Simulation summary

Within DFT (r2SCAN), Br4 Cs2 H2 Sn1 in C2/m (element: Sn) is found to have a ¹¹⁹Sn Δδ$_{IS}$ (max − min over sites) of 0.00 mm/s and a ΔE$_{Q}$(¹¹⁹Sn) of 4.37 mm/s.